Computed values

formula	symmetry	theory	formation energy from the elements [eV atom⁻¹]
Cl2Ni2O3Te	P21/m	r²SCAN+U+rVV10	-1.13
Pd2Pt6B	Fm-3m	DFT-r2SCAN	-0.10